Computed values

According to PBEsol+DMFT, a (100)-oriented surface of LaCo2P2 (#129) (8.0 Å film) has a γ of 8.715 mJ/(mol K²).
According to PBEsol+DMFT, Fe4Al3GaGe4 (I4mm) has a γ of 20.84 mJ/(mol K²).
At the r2SCAN+rVV10 level, amorphous Ge50Se31Te19 (remark: a learned potential made the glass) shows a phonon entropy at 300 K of 5.08 k_B per atom and a zero-point energy of 24.1 meV/atom.
At the r2SCAN level, TiAl3-type Pd3In (#139) shows a S_vib(50 K) of 18.8 J/(mol K), a S_vib(100 K) of 58.8 J/(mol K), a S_vib(200 K) of 117.6 J/(mol K), a S_vib(298 K) of 155.2 J/(mol K), a S_vib(600 K) of 224.0 J/(mol K) and a S_vib(1000 K) of 274.4 J/(mol K).